[r2SCAN+rVV10] trigonal BaCd2P2 (barium cadmium phosphide) in P-3m1: vibrational contribution to the free energy at 50 K = 27 meV atom⁻¹, vibrational contribution to the free energy at 100 K = 22 meV atom⁻¹, vibrational contribution to the free energy at 200 K = -1 meV atom⁻¹, vibrational contribution to the free energy at 298 K = -35 meV atom⁻¹, vibrational contribution to the free energy at 600 K = -181 meV atom⁻¹, vibrational contribution to the free energy at 1000 K = -436 meV atom⁻¹
[r2SCAN+rVV10] orthorhombic Rb2Th2Se5 (rubidium thorium selenide) in Cmce: atomic volume = 30.6 Å³/atom
[a thermal average over PBEsol's bands (fitted to HSE06's)] cubic Cd4TeSe3 in P-43m, carriers: electrons: electron conductivity effective mass (HSE06) = 0.118 m_0
[HSE06] rhombohedral LaSb5O12 in R-3m, substitutional S impurity at the O site, site 18h at 0.13 0.87 0.72: (+4/0) defect level above the top of the valence band = 1.34 eV, (+4/0) defect level below the bottom of the conduction band = 3.36 eV
[r²SCAN] tetragonal RbK2IF8 in I-4m2: electron occupation of the 4p subshell per rubidium atom = 6.0, centre of gravity of the occupied Rb 4p states with respect to the top of the valence band = -7.31 eV, electron occupation of the 3p subshell per potassium atom = 6.0, centre of gravity of the occupied K 3p states with respect to the top of the valence band = -10.24 eV, electron occupation of the 5p subshell per iodine atom = 1.8, centre of gravity of the occupied I 5p states with respect to the top of the valence band = -5.67 eV
[HSE06] Ca2GeO4 in Pnma, (100) surface, ending in Ca over 2 O, from the bulk band edges: surface EA = 0.18 eV
[r2SCAN+D4] (103) chalcopyrite ZnGeSb2 surface (remark: may be polar): surface energy per unit area = 0.74 J m-2
[r²SCAN] CeRhC2 in P43: product of resistivity and electron mean free path along the least favourable axis = 265 ×10⁻¹⁶ Ω m², spin polarization P of the electric current = 49 %
[r²SCAN] rhombohedral MgHfF6 (magnesium hafnium fluoride) in R-3: spin-orbit-corrected cohesive energy E_coh = 5.62 eV per atom
[r²SCAN] tetragonal Mg-Zr-Co compound MgZr4Co5 in P4/mmm: net magnetic moment μ = 0.28 Bohr magnetons per atom
[PET-OMat-S (machine-learned potential)] monoclinic Ca-Cd-Cu compound Ca2Cd3Cu2 in C2/m: atomic volume = 22.2 Å³/atom
[r²SCAN] rhombohedral YInW2N6 (yttrium indium tungsten nitride) in R3: calculated minimum direct energy gap = 2.09 eV